1. Co₃(BO₃)(PO₄) (Cm): r2SCAN+U largest spin moment within a sphere 2.60 μB, best other order less best altermagnet -2.1 meV per magnetic atom
2. MgNb2Co2 (P4/mbm): r²SCAN largest spin moment within a sphere 1.03 μB, mean spin splitting in the top 1 eV of filled states 0.049 eV, mean spin splitting in the bottom 1 eV of empty states 0.077 eV, best other order less best altermagnet 8.0 meV per magnetic atom